DFT results

Task: estimate the r2SCAN result for DyRhIn5 [P4/mmm].
Answer: reflectance at 450 nm 60 %, reflectance at 550 nm 58 %, reflectance at 633 nm 59 % and reflectance at 650 nm 59 %